DFT results

YScNi₂Bi₂ (P-4m2) by rSCAN (remark: doubtful: it includes the strain energy of another functional's geometry) → energy of mixing from YNiBi and ScNiBi in the F-43m structure 14.45 meV/atom